Simulation summary

r2SCAN gives Ru2V3Nb (Cmmm) a width of hyperbolic range of 0.00 eV and a mean interband ε2 from 800 to 2500 nm of 68.
r2SCAN predicts that NbYSrBaO6 (F-43m) (remark: has imaginary modes; without LO-TO splitting) has a highest zone-center phonon frequency of 832 cm⁻¹.
PBEsol with spin–orbit coupling predicts that AuPtSc2Ge2 (P3m1) has a resistivity rise at 300 K of 0.36 % per K, a resistivity at 77 K of 4.7 μΩ cm, a resistivity of 8nm wire along best of three axes at 300 K of 43 μΩ cm, a current weighted mean free path at 300 K of 8.9 nm, a Drude lifetime at 300 K of 14 fs and an electronic thermal conductivity by Wiedemann Franz at 300 K of 27 W/(m K).
r2SCAN gives VCaOS2 (C2/m) an electrons per atom (filled shells, V 3d) of 3.3, a band centre from the Fermi level (filled shells, V 3d) of -2.70 eV, an electrons per atom (filled shells, O 2p) of 5.1, a band centre from the Fermi level (filled shells, O 2p) of -3.70 eV, an electrons per atom (filled shells, S 3p) of 4.8 and a band centre from the Fermi level (filled shells, S 3p) of -2.85 eV.
PBEsol gives CdAg2GeTe2Se2 (C2) (+1.5% (100) biaxial strain) (remark: without LO-TO splitting) a highest zone-center phonon frequency of 244 cm⁻¹.
r2SCAN gives Zr2Hf3Sc (P-62m) a quadrupole coupling size (Hf) of 1241 MHz, a highest NQR line (Hf) of 266 MHz, a field gradient Vzz (Zr) of 2.82 ×10²¹ V/m², a field gradient's asymmetry (Zr) of 0.00, a quadrupole coupling size (Zr) of 12.0 MHz and a highest NQR line (Zr) of 3.59 MHz.
r2SCAN gives a neutral Mo vacancy in Ag2Mo2O7 (P-1) (site 2i at 0.33 0.32 0.75, Mo-rich) a formation energy of 10.27 eV.
r2SCAN predicts that AgRh3Hf8 (P4/mmm) has a formation energy of -0.51 eV per atom.
r2SCAN gives MgZn3O4 (Cm) a powder d of 5.15 pm/V, a largest d with pump and harmonic polarised alike of 10.5 pm/V and a Miller ratio of 0.232 pm/V.
r2SCAN+rVV10 gives a film of Fd-3m YPt2(110) on Fm-3m Li3Sb(110), coincidence cell 3 (remark: this method failed a lab check: work of separation) a work of separation of 1.81 J/m².
r2SCAN with HSE06 band edges predicts that interstitial Fe in rhombohedral YOF (R-3m) (remark: further charges may be stable) has a transition level below conduction band (+4/+3) of 5.67 eV, a transition level above valence band (+3/+2) of 1.59 eV, a transition level below conduction band (+3/+2) of 5.06 eV, a transition level above valence band (+2/+1) of 2.67 eV and a transition level below conduction band (+2/+1) of 3.97 eV.
r2SCAN gives MnTh2N4 (I4/mmm) an electrons per atom (filled shells, N 2p) of 4.0 and a band centre from the valence band top (filled shells, N 2p) of -2.95 eV.
PBEsol gives Ga4InN2As3 (R3m) a formation energy of -0.10 eV per atom.
r2SCAN gives Cu2SiSe3 (Cc) a rms displacement along one axis at 0 K (Cu) of 0.054 Å, a rms displacement along one axis at 0 K (Si) of 0.049 Å and a rms displacement along one axis at 0 K (Se) of 0.042 Å.
r2SCAN predicts that MnFeIrGa (F-43m) has a states at the Fermi level of 0.46 per eV per atom.
r2SCAN+rVV10 predicts that K2La2US6 (C2/m) has a sizes of spin moments (with spin-orbit coupling, U) of 1.77 μB.